{"formula": "Zn₂Ni₂Ca", "sg": "I4/mmm, #139", "xc": "r²SCAN", "cell volume per atom [Å3/atom]": 16.1}